r2SCAN+rVV10, averaged at 300 K run on Ba1 Cd1 Ge1 Se4 (No. 40) finished: mean hole effective mass mh* = 0.94 m_0
r2SCAN+rVV10, without spin-orbit coupling, averaged at 300 K, over all directions run on ordered Cs1.5K0.5TeO3 (No. 2) finished: mean hole effective mass mh* = 4.72 m_0
r2SCAN, averaged at 300 K, over all directions run on Mg4HfN4 (P2/m) finished: mean hole effective mass mh* = 0.98 m_0
r2SCAN+rVV10, averaged at 300 K run on Br1 Cl2 In1 (No. 136) finished: mean hole effective mass mh* = 1.64 m_0